monoclinic Pb$_2$CdMn$_2$Se$_3$Br$_4$ in C2/m
functional: r2SCAN+U+rVV10
magnetic moment per formula unit: 0.00 μB

AgMgVO4 in Pnma
functional: r2SCAN+rVV10
magnetic moment per formula unit: 0.00 μB

orthorhombic ZnZrN$_2$ in Pna2$_1$
functional: r2SCAN meta-GGA
magnetic moment per formula unit: 0.00 μB

triclinic iron tetranitride (FeN$_4$) in P$\bar{1}$
functional: LAK
magnetic moment per formula unit: 0.00 μB